| formula | symmetry | case | functional | remark | result |
|---|---|---|---|---|---|
| triclinic Mo$_{2}$NiO$_{7}$(010) slab | P-1, No. 2 | - | r²SCAN+U+rVV10 | - | E$_{vac}$ − E$_{VBM}$ (semilocal DFT) 9.07 eV; surface electron affinity χ from a semilocal functional 6.55 eV |
| tetragonal yttrium orthoniobate | - | N on the O site (N$_{\mathrm{O}}$) | r²SCAN with HSE06 band edges | further charges may be stable | unpaired-spin count for q = +3 0.00; unpaired-spin count for q = +2 1; unpaired-spin count for q = +1 0.00; unpaired-spin count for q = -1 0.00 |
| tetragonal MgMnP | P4/nmm, No. 129 | - | HSE06 | - | electronic density of states near the Fermi level (within about 0.2 eV) 0.099 states/eV per atom; spin polarization around the Fermi energy -96.48 %; largest single-site spin moment (m$_{max}$) 3.959 μ_B |
| hexagonal CuGa$_{2}$Mg$_{3}$Y$_{3}$ | P-62m, No. 189 | - | r2SCAN | - | orbital-resolved DOS at E$_{F}$ for Y 4d (eV⁻¹ per Y atom) 0.65; orbital-resolved DOS at E$_{F}$ for Cu 3d (eV⁻¹ per Cu atom) 0.039; orbital-resolved DOS at E$_{F}$ for Ga 4s (eV⁻¹ per Ga atom) 0.008; orbital-resolved DOS at E$_{F}$ for Ga 4p (eV⁻¹ per Ga atom) 0.38 |
| monoclinic Ac$_{4}$O$_{11}$Ti$_{4}$ | Pm, No. 6 | - | r²SCAN+U | - | net magnetization 0.0 μB/atom |
| I41/amd TiO2(112) on monolayer MoS2 | - | - | r²SCAN+rVV10 | an idealized interface; this method failed its lab check | inverse areal capacitance of the interface with ions held fixed 14.3 m²/F; frozen-ion interfacial contribution to the equivalent oxide thickness 4.9 Å |
| MnHPO3 | P21/c | - | r²SCAN+U | - | antiferromagnetic-to-paramagnetic transition temperature 16 K; mean-field critical temperature 24 K; Curie-Weiss temperature θ$_{CW}$ -14 K; bandwidth of spin-wave excitations 3.6 meV; speed of the fastest magnons 1.0 km s⁻¹; velocity of the slowest spin waves 0.58 km s⁻¹ |
| orthorhombic GeHfTe$_{4}$ | Cmc2$_{1}$, No. 36 | - | r2SCAN | - | Fröhlich coupling constant α$_{h}$ 0.28; electron Fröhlich coupling constant 0.25 |
| monoclinic Rb$_{2}$WO$_{4}$ (dirubidium tungstate) | C2/m, No. 12 | - | r2SCAN | - | nearest-neighbour bond length d(W–O) 1.78 Å; nearest-neighbour bond length d(Rb–O) 2.82 Å |
| rhombohedral As$_{2}$STe$_{2}$ | R-3m, No. 166 | - | r²SCAN with spin–orbit coupling | The undoped crystal's own electrons and holes change the coefficient by 10 μV/K or more up to 10¹⁸ per cm³ at 600 K and up to 10¹⁹ at 900 K, and the second set's often at heavier doping and lower temperature too. Those values hang on the gap, and on giving electrons and holes the same relaxation time. r2SCAN usually makes a gap too narrow. HSE06 gives these bands a gap of 0.81 eV | undoped thermopower at 600 K with ∇T along a -205 μV/K; undoped thermopower at 900 K with ∇T along a -123 μV/K; undoped c-axis Seebeck coefficient at 600 K 354 μV/K; undoped c-axis Seebeck coefficient at 900 K 203 μV/K |
| tetragonal Al$_{2}$BeP$_{4}$Si | I-42m, No. 121 | - | AFQMC | - | cohesive energy E$_{c}$ 4.267 eV/atom |
| orthorhombic CaZrF$_{6}$ (calcium zirconium hexafluoride) | Cmme, No. 67 | - | r²SCAN shifted to the HSE06 gap | - | threshold energy for direct absorption of 1 per micrometer 8.80 eV; theoretical absorption threshold measured from the band-gap energy 0.16 eV; threshold energy for direct absorption of 10 per micrometer 8.98 eV; α$_{dir}$(589 nm) 0.00 per μm; ideal PCE at 0.5 μm absorber thickness (direct transitions only) 0.0 % |